Simulation summary

Compound & Symmetry & Case & Functional & Remark & Result \\
\hline
PdCrTaO6 & P4_2nm & - & r2SCAN+U & - & atomic volume 10.8 Å³/atom \\
Ba3Fe(BO3)3 & R-3 & - & r2SCAN+U & - & shear modulus G 44.9 GPa; Young's modulus 116 GPa; ν 0.29; density ρ 5.02 g/cm^3; modulus of hydrostatic compression 91.1 GPa; Ranganathan–Ostoja-Starzewski anisotropy index 0.41 \\
MgB2C2 & Pnnm & - & r2SCAN + spin-orbit coupling & - & intrinsic σ/τ along the a axis at 900 K 0.00088 ×10¹⁸ per Ω m s; intrinsic σ/τ along b at 900 K 0.00025 ×10¹⁸ per Ω m s; ratio of c-axis electrical conductivity to relaxation time at 900 K without doping 0.00069 ×10¹⁸ per Ω m s \\
TiICl2 & Amm2 & - & r2SCAN+U+rVV10 & - & formation energy -1.53 eV per atom \\
NdVO3 & Pnma & - & r2SCAN meta-GGA & - & formation energy -3.24 eV per atom \\
LaBiCu2O2S2 & P4mm & F incorporated on the O sublattice (F_O), in the growth environment that most promotes this defect & r2SCAN with HSE06 band edges & further charges may be stable & formation energy at the VBM for charge state +1 -0.04 eV; formation energy at the VBM for charge state 0 1.38 eV \\
Na2TlAsBr6 & R3 & - & r2SCAN+rVV10 & - & formation energy -1.05 eV per atom \\
Y6ZnS4 & Cmcm & - & r2SCAN meta-GGA & - & imaginary part of the dielectric constant due to interband transitions at 3 eV 5.6; imaginary part of the dielectric constant due to interband transitions at 5 eV 4.5 \\
SrCrAmO4 & I4mm & - & r2SCAN+U & - & formation energy -2.95 eV per atom \\
YAgSn & F-43m & - & r2SCAN meta-GGA & - & average energy of a set of vacancies 1.77 eV \\
HfRh & Pnma & - & r2SCAN meta-GGA & - & average Bader volume of Hf 13.7 Å3; average Bader volume of Rh 21.6 Å3 \\
Mg2HgPb & Fm-3m & - & vdW-DF2 & - & C11 43.14 GPa; C12 23.16 GPa; C44 0.09 GPa \\
CaCu2In & P63/mmc & - & r2SCAN meta-GGA & - & shear modulus G 26 GPa; Young's modulus 67 GPa \\
amorphous Hf0.6Ga0.4O1.8 on a silicon substrate & - & - & r2SCAN meta-GGA & a learned potential made the glass; this method failed its lab check & insulator density 7.427 g/cm^3; insulator ε_∞ 3.789 \\
TlGe2Te3 & P-31m & (10-11) surface & r2SCAN+rVV10 & - & surface formation energy 0.31 J/m² \\
PbSn2Be2Te5 & I4mm & - & PET-OMat-S (machine-learned potential) & - & lowest zone-center optical phonon frequency (negative if imaginary) -316.6 cm^-1 \\
C14H12Cl2CuN4S2 & P2_1 & - & r2SCAN+rVV10 & - & net spin moment 0.00 μ_B/atom \\
LiAlB14 & Imma & - & r2SCAN + spin-orbit coupling & - & intrinsic electrical conductivity divided by the relaxation time at 900 K 0.0011 ×10¹⁸ per Ω m s \\
α-PbO2-type germania & Pbcn & at T = 300 K & r2SCAN meta-GGA & - & median free path ℓ of the phonons that carry heat 74 nm; median v_g (heat carriers) 4.3 km s⁻¹; median phonon lifetime (heat-carrying modes) 14 ps \\
corundum-type Mg4Ta2O9 & - & Ta interstitial (Ta_i), in the growth environment that most promotes this defect & r2SCAN with HSE06 band edges & further charges may be stable & formation energy at the VBM for charge state 0 6.46 eV \\
anatase (titania) & - & titanium–oxygen divacancy (V_Ti–V_O) & HSE06 hybrid DFT & - & complex binding energy for V_O^•• + V_Ti′′′′ -> (V_O–V_Ti)′′ (energy released on pairing) 1.47 eV \\
CaY2F8 & C2/m & - & r2SCAN meta-GGA & - & Y 4d PDOS per atom integrated over occupied states 0.9; centre of gravity of the occupied Y 4d states with respect to the top of the valence band -2.31 eV; F 2p PDOS per atom integrated over occupied states 5.6; centre of gravity of the occupied F 2p states with respect to the top of the valence band -1.44 eV \\
MgAl2Te2O10 & P4_2/mnm & - & r2SCAN meta-GGA & - & bulk modulus 206 GPa \\
NbCoB & P-62m & - & r2SCAN meta-GGA & - & d(log moment)/d(log volume) 1.41; modulus of hydrostatic compression 263 GPa \\
NaCuTiS3 & Pnma & - & r2SCAN + spin-orbit coupling & The undoped crystal's own electrons and holes change the coefficient by 10 μV/K or more up to 10¹⁸ per cm³ at 300 K, up to 10²⁰ at 600 K and up to 10²⁰ at 900 K, and the second set's often at heavier doping and lower temperature too. Those values hang on the gap, and on giving electrons and holes the same relaxation time. r2SCAN usually makes a gap too narrow. HSE06 gives these bands a gap of 0.96 eV & ratio of c-axis electrical conductivity to relaxation time at 300 K without doping 0.0095 ×10¹⁸ per Ω m s; ratio of c-axis electrical conductivity to relaxation time at 600 K without doping 0.31 ×10¹⁸ per Ω m s; ratio of c-axis electrical conductivity to relaxation time at 900 K without doping 1.0 ×10¹⁸ per Ω m s \\
Y4AlGaSn4 & Pmmm & 1/1 SL & PET-OMat-S (machine-learned potential) & - & bulk modulus 62 GPa \\
Ru2CuAg & Pmmm & - & optB88-vdW & - & atomic volume 14.6 Å³/atom \\
BaTiMnP2O & Pmmm & - & r2SCAN meta-GGA & - & net spin moment 0.58 μ_B/atom \\
ZrFeP & P4/nmm & - & r2SCAN meta-GGA & - & formation energy -1.03 eV per atom \\
Zr3Pt & Cmcm & - & r2SCAN meta-GGA & - & formation energy -0.61 eV per atom \\
Bi(TeO3)F & Pca2_1 & - & r2SCAN meta-GGA & - & main component V_zz of the EFG tensor at F 4.96 ×10²¹ V/m²; quadrupole asymmetry parameter for fluorine 0.40 \\
NdTm3S6 & P2_1/m & - & r2SCAN meta-GGA & - & conduction-band Fröhlich electron–phonon coupling constant 1.51; electron polaron binding energy 58 meV; polaron effective mass m*_p (electron) 0.92 m_0; Fröhlich polaron coupling constant for holes 1.63; stabilisation energy of the hole polaron 62 meV; hole-polaron mass m_pol 1.0 m_0 \\